DFT results

r2SCAN gives MgNb4O10 (P1) (T = 600 K) a frequency at 50% cumulative lattice thermal conductivity for 100 nm grains of 78 cm⁻¹ and a frequency at 90% cumulative lattice thermal conductivity for 100 nm grains of 260 cm⁻¹.

r²SCAN+rVV10 and r²SCAN gives AlSe (P6_3mc) a hole Fröhlich coupling constant of 0.673, a hole-polaron binding energy Eb of 29 meV, a m_pol (holes) of 0.62 m_e and an effective LO phonon energy ħω_LO of 42 meV.

r2SCAN predicts that In3AsO7 (C222_1) has an electron effective mass along [001] of 0.21 m_e, an electron effective mass along the a axis of 0.21 m_e and an effective electron mass in the b direction of 0.22 m_e.

r²SCAN+U gives Co2FeF6 (P4_2/mnm) a mean on-site force constant Φii of Co of 208 N/m, a mean on-site force constant Φii of Fe of 194 N/m and a mean on-site force constant Φii of F of 113 N/m.

PET-OMat-S (machine-learned potential) gives MoPtGa (Cmmm) (+2% uniaxial deformation along [100], cell otherwise fixed) a total energy per atom referenced to zero strain of 4.053 meV/atom and an axial stress under uniaxial loading (tensile positive) of 4.129 GPa.

PBEsol predicts that Pt2Al3 (R-3m) has a wavenumber of the lowest-lying optical phonon at the Brillouin zone centre (negative if imaginary) of 58.56 cm⁻¹.

PBEsol gives a neutral Fe vacancy in FeCo3 (R-3m) (36-atom cell) a mean radial shift ⟨Δr⟩ of the defect's first neighbours (negative if inward) of -0.039 Å and a maximum displacement of a host atom from its unrelaxed position of 0.056 Å.

r2SCAN predicts that Sc3Mg2Ni2 (Cmmm) has a largest sphere-integrated spin magnetic moment of 0.29 μB.

r²SCAN+rVV10 predicts that Sb2Se3 (P21/c) (at 300 K) has a frequency at 50% cumulative lattice thermal conductivity for 100 nm grains of 33 cm⁻¹ and a frequency at 90% cumulative lattice thermal conductivity for 100 nm grains of 83 cm⁻¹.

r2SCAN predicts that Pr3Si2O8Cl (C2/c) has a ν of the strongest IR band of 913 cm⁻¹, an integrated molar absorption coefficient of the strongest IR band of 1384 km/mol, a ΣI_IR of 9487 km/mol and a highest longitudinal-optic (LO) polar mode frequency of 1036 cm⁻¹.

r2SCAN predicts that tetragonal MgH2 has a modulus of elasticity in shear of 38 GPa and a Young's modulus of 92 GPa.

r2SCAN gives Ti4Ir2Cu3 (P-3m1) a mean atoms-in-molecules (AIM) charge on Ti of 1.39 e, a mean atoms-in-molecules (AIM) charge on Ir of -2.10 e and a mean atoms-in-molecules (AIM) charge on Cu of -0.45 e.